First-principles data

r2SCAN predicts that Y₂Pd₂In in Immm, no. 71 has a volume-normalized absorption cross section of a small nanosphere in water (400–700 nm) of 25 μm²/μm³ and a volume-normalized absorption cross section of a small nanosphere in water (700–1350 nm) of 5.9 μm²/μm³.
r2SCAN predicts that Ta3Nb13 in Amm2 has a volume-normalized absorption cross section of a small nanosphere in water (400–700 nm) of 14 μm²/μm³ and a volume-normalized absorption cross section of a small nanosphere in water (700–1350 nm) of 4.5 μm²/μm³.